{"formula": "CuAu₂NiIn", "sg": "P3m1", "xc": "BEEF-vdW", "mean atomic volume [Å^3/atom]": 19}